DFT results

Q: What does LDA give for Fe6BSiGe (P-6) (remark: doubtful: it includes the strain energy of another functional's geometry)?
A: The mixing energy relative to Fe6BGe2 and Fe6BSi2 in the P-62m structure is 0.082 meV atom⁻¹.